First-principles data

When Rb2CoF4 (I4/mmm) is calculated with r2SCAN, the average volume per atom is 16.7 Å³/atom. When Cd2HfO4 (C2/m) (+0.75% biaxial strain in the (001) plane) is calculated with PBEsol, the lowest q = 0 optical phonon frequency ν_opt (minus sign if imaginary) is 52.56 cm^-1.